| crystal | space group | functional | remark | result |
|---|---|---|---|---|
| VMoCl6 (vanadium molybdenum chloride) | P-31m, #162 | rVV10 | - | unit cell volume 188.6 Å³; number of atoms in the cell 8 |
| LiMgP | P42/mmc | r2SCANh | - | conventional cell volume 106.9 Å³; number of atoms in the cell 6 |
| Pt6Ge2S | P-62m, #189 | WC | doubtful: it relaxed to a cell whose proportions differ from the given one's by over 8% | cell volume V (Z = 1) 137.3 Å³ |
| rock salt BiLa | - | DFT-PBEsol | - | volume of the unit cell 281.9 Å³; number of formula units Z 4 |
| RbCuMoCl6 (rubidium copper molybdenum chloride) | C2, #5 | r2SCAN+U+rVV10 | - | unit cell volume 504.4 Å³; number of atoms in the cell 18; volume per atom 28.02 Å³ |
| CaCdO2 (calcium cadmium oxide) | P6_3mc, #186 | r2SCANh | - | cell volume 106.8 Å³; number of atoms in the cell 8; volume per atom 13.35 Å³ |
| CaCu2Si (calcium copper silicide) | R-3m, #166 | optB86b-vdW | - | unit-cell volume (hexagonal axes, 12 atoms) 212.5 Å³ |
| SnZrNb2S8 (tin zirconium niobium sulfide) | P3m1, #156 | GFN1-xTB (tight binding) | doubtful: it relaxed to a cell whose proportions differ from the given one's by over 8% | volume of the unit cell 211.8 Å³; number of formula units Z 1 |
| ScFe2Rh5 intermetallic | P4/mmm, #123 | DFT-PBE | - | cell volume 226.4 Å³; number of atoms in the cell 16 |
| Cs3RbCu2P2 | Pm | r2SCAN+D4+SOC | - | unit cell volume (8 atoms) 253.7 Å³ |
| YScO3 (yttrium scandium oxide) | R-3c, #167 | DFT-PBEsol | - | unit-cell volume (hexagonal axes) 367.5 Å³; number of atoms in the cell 30; volume per atom 12.25 Å³ |
| Sn2Sb2Te5 | P-3m1, #164 | DFT-r2SCAN | - | volume of the conventional unit cell (9 atoms) 300.4 Å³ |
| BaZn2As2O8 | R-3, #148 | DFT-PBEsol | - | cell volume V (hexagonal axes) 506.2 Å³; number of formula units Z 3 |
| calcium ferrite-type CaAl2O4 | Pnma | DFT-r2SCAN | - | unit cell volume (28 atoms) 263.2 Å³ |
| HfMnAg | I4mm | DFT (LDA) | - | cell volume 96.06 Å³; number of formula units Z 2 |
| Ni4CuAl3 intermetallic | P4/mmm, #123 | DFT-r2SCAN | - | unit cell volume 92.02 Å³; number of formula units Z 1 |
| Ti4Ge3C | P-43m | PET-MAD-S 1.6 (machine-learned potential) | - | unit-cell volume (Z = 1) 167.8 Å³; volume per atom 20.98 Å³ |
| ZrTi3V8N4 (zirconium titanium vanadium nitride) | I4mm, #107 | PET-OMat-S (machine-learned potential) | - | cell volume 390.1 Å³; number of atoms in the cell 32; volume per atom 12.19 Å³ |
| CuAl2-type CuIn2 | - | DFT-PBEsol | - | unit-cell volume 230.0 Å³; number of formula units Z 4 |
| In2GaZnAu4Sr2 | C222, #21 | MACE-MPA-0 (machine-learned potential) | - | conventional cell volume (20 atoms) 479.0 Å³; volume per atom 23.95 Å³ |
| TlHgF3 (thallium mercury fluoride) | Pm-3m, #221 | DFT-r2SCAN | - | volume of the unit cell (Z = 1) 92.75 Å³ |
| IrV2O5 (iridium vanadium oxide) | Pmn2_1, #31 | r2SCAN+U | - | volume of the conventional unit cell (Z = 6) 498.7 Å³ |
| LaRhGe (lanthanum rhodium germanide) | P2_1/c, #14 | DFT-r2SCAN | - | unit cell volume (12 atoms) 262.7 Å³; volume per atom 21.89 Å³ |
| Sr2Pd3Bi5 intermetallic | Cmc2_1, #36 | r2SCAN+rVV10 | - | unit-cell volume (40 atoms) 1036 Å³ |